Calculated properties

Calculations on Ba₂MgPt₂ (Immm, no. 71) with r2SCAN yield a colour CIELAB (L*) of 71, a colour CIELAB (a*) of 6, a colour CIELAB (b*) of 3 and a colour CIELAB (C*) of 7.

With r2SCAN, we obtain for FeNi3Pt (P-1) an elastic constant (C11) of 347 GPa, an elastic constant (C12) of 136 GPa, an elastic constant (C13) of 159 GPa, an elastic constant (C22) of 346 GPa, an elastic constant (C23) of 150 GPa and an elastic constant (C33) of 341 GPa.

Calculations on N on O's site in Ruddlesden-Popper SrLa2Al2O7 (I4/mmm) (site 4e at 0 0 0.3, in the growth that favours it most) with r2SCAN with HSE06 band edges (remark: further charges may be stable) yield a formation energy with Fermi level in mid gap of 1.51 eV.

With PET-OMat-S (machine-learned potential), we obtain for hexagonal perovskite Ba₅Ta₄O₁₅ (uniaxially strained by +1.6% along [1-100], zero transverse strain) a lowest optical phonon at the zone centre (negative if imaginary) of 48.75 cm⁻¹.

With PBEsol, we obtain for TiGaH₆ (R-3m, no. 166) a computed band gap of 0.00 eV.

Calculations on Pd₄Ag₃ (Immm, no. 71) with revTPSS yield an energy of formation of -0.04 eV/atom.

Calculations on CAuClSe (Cmcm, no. 63) (-1.5% equibiaxial strain in (010), other strain components zero) with HSE06+D3 yield a mean electron mass of 0.79 m_e.

Calculations on C11H9Cl2N3O (P-1) with r2SCAN+rVV10 shifted to the HSE06 gap yield an onset of direct absorption at 1 per μm of 3.85 eV, a computed onset above band gap of 0.04 eV, an onset of direct absorption at 10 per μm of 4.31 eV, a direct absorption at 589 nm of 0.00 per μm and an efficiency of an ideal solar cell 0.5 μm thick by direct absorption of 0.2 %.

With r2SCAN, we obtain for catamarcaite Cu₆GeWS₈ (evaluated at temperature T = 300 K) a lattice thermal conductivity of 6.0 W/(m K), an isotopically pure lattice thermal conductivity of 6.1 W/(m K), a lattice thermal conductivity in 100 nm grains of 2.4 W/(m K), a lattice thermal diffusivity of 3.0 mm²/s, an isochoric heat capacity of 1.98 MJ/(m³ K) and a heat capacity weighted anharmonic linewidth percent of frequency of 2.4.

With r2SCAN+U+rVV10, we obtain for Rb₂KCrI₆ (R-3, no. 148) a hole mass (in the ab plane) of 4.8 m_e and a hole mass (along c) of 1.5 m_e.

With r2SCAN, we obtain for LiV4O6 (Ia-3) a computed least direct gap of 0.12 eV.

With HSE06, we obtain for SrRuGe (P4/nmm) a computed band gap of 0.00 eV.

With r2SCAN, we obtain for a (100) slab of Sm₃Os (Pnma, no. 62) (2 Sm termination above Os) a work function of 2.71 eV.

Calculations on Li₃Mg₄Cu (P4/mmm, no. 123) with r2SCAN yield a mean Bader charge (Li) of 0.83 e, a mean Bader charge (Mg) of 0.00 e and a mean Bader charge (Cu) of -2.50 e.

Calculations on Sr₃Cu₂O₅ (Immm, no. 71) with r2SCAN+U yield an energy of formation of -2.22 eV/atom.

Calculations on Ta3P6TeO24 (R3) with r2SCAN yield a nearest neighbours (P–O) of 1.51 Å, a nearest neighbours (Ta–O) of 1.94 Å and a nearest neighbours (Te–O) of 2.08 Å.

With r2SCAN, we obtain for ordered Sc₀.₁₂₅Al₀.₈₇₅N (Cm, no. 8) (evaluated at temperature T = 300 K) a lattice thermal conductivity (a) of 98 W/(m K), a lattice thermal conductivity (b) of 100 W/(m K) and a lattice thermal conductivity (c) of 100 W/(m K).

With r2SCAN, we obtain for CaZr₂Pt₂ (I4/mmm, no. 139) an elastic constant (C11) of 183 GPa, an elastic constant (C12) of 75.1 GPa, an elastic constant (C13) of 91.5 GPa, an elastic constant (C33) of 145 GPa, an elastic constant (C44) of 30.0 GPa and an elastic constant (C66) of 50.0 GPa.

With r2SCAN+U, we obtain for CaNpZrO₆ (P-31c, no. 163) a field gradient Vzz (Ca) of 0.64 ×10²¹ V/m², a field gradient's asymmetry (Ca) of 0.00, a quadrupole coupling size (Ca) of 0.635 MHz, a highest NQR line (Ca) of 0.136 MHz, a field gradient Vzz (Zr) of 7.76 ×10²¹ V/m² and a field gradient's asymmetry (Zr) of 0.00.

With r2SCAN+U+rVV10, we obtain for Fe₁₄O₁₉(OH)₄·H₂O (C2, no. 5) a density of 4.85 g/cm³.

Calculations on electrons in Cs2PtCl4 (P4/mmm) with r2SCAN + spin-orbit coupling yield a Seebeck coefficient at 600 K (doping 1e+18 per cm³) of -674 μV/K, a Seebeck coefficient at 600 K (doping 1e+19 per cm³) of -476 μV/K, a Seebeck coefficient at 600 K (doping 1e+20 per cm³) of -278 μV/K and a Seebeck coefficient at 600 K (doping 1e+21 per cm³) of -89 μV/K.

With r2SCAN, we obtain for Sc₂Se (Pnma, no. 62) a volume of 20.6 Å³/atom.

Calculations on C₁₆H₁₂N₆Pd (P2₁/c, no. 14) with r2SCAN+rVV10 yield a mean Bader basin volume (Pd) of 17.9 Å³, a mean Bader basin volume (C) of 10.6 Å³, a mean Bader basin volume (N) of 12.6 Å³ and a mean Bader basin volume (H) of 6.5 Å³.

Calculations on Pr₂PdGa₇ (P-4m2, no. 115) with r2SCAN yield a Fermi velocity of 5.63 10⁵ m/s, a plasma frequency along a of 3.98 eV, a plasma frequency along b of 3.98 eV and a plasma frequency along c of 2.85 eV.

Calculations on Mn₂P₃O₁₀ (P2₁/m, no. 11) with HSE06 yield a computed band gap of 0.51 eV.

With r2SCAN with HSE06 band edges, we obtain for antisite indium on the copper sublattice in Cu₂InGaO₄ (P-3m1, no. 164) (at the allowed chemical potentials that minimize its formation energy) (remark: further charges may be stable) a formation energy with Fermi level in mid gap of 2.45 eV.

Calculations on β-Ga₂O₃ (C2/m, no. 12) with Boltzmann equation in r2SCAN yield a share of the lattice thermal conductivity that is tunnelling between modes at 300 K by the Boltzmann equation in r2SCAN of 1.76 %, a ratio of the best direction's lattice thermal conductivity to the worst's at 300 K by the Boltzmann equation in r2SCAN of 1.65, a lattice thermal conductivity in its worst direction at 300 K by the Boltzmann equation in r2SCAN of 13.47 W/(m K), a mean width of the phonons, as a share of their frequency, at 300 K by the Boltzmann equation in r2SCAN of 1.33 % and a mean lattice thermal conductivity in r2SCAN at 300 K of 17.5 W/(m K). As measured, it has a thermal conductivity of 21 W/(m K) (β).

With r2SCAN, we obtain for SmPd₂Ga₂ (I4/mmm, no. 139) a field gradient Vzz (Pd) of -1.07 ×10²¹ V/m², a field gradient's asymmetry (Pd) of 0.00, a quadrupole coupling size (Pd) of 17.1 MHz, a highest NQR line (Pd) of 5.13 MHz, a field gradient Vzz (Ga) of 0.79 ×10²¹ V/m² and a field gradient's asymmetry (Ga) of 0.00.

Calculations on SrPtZn₂Ge (Imm2, no. 44) with r2SCAN yield a field gradient Vzz (Sr) of -1.24 ×10²¹ V/m², a field gradient's asymmetry (Sr) of 0.57, a quadrupole coupling size (Sr) of 9.16 MHz, a highest NQR line (Sr) of 1.49 MHz and a field gradient Vzz (Ge) of 5.26 ×10²¹ V/m².

With r2SCAN + spin-orbit coupling, we obtain for YZr4Co5 (P4/mmm) a spin magnetisation of 0.30 T.

Calculations on Ca₆RhPd₅ (Cmmm, no. 65) with r2SCAN yield an elastic constant (C44) of 29.4 GPa, an elastic constant (C55) of 29.2 GPa and an elastic constant (C66) of 6.5 GPa.

Calculations on ZnPtPuO₆ (P-31c, no. 163) with r2SCAN yield a largest spin moment within a sphere of 2.20 μB.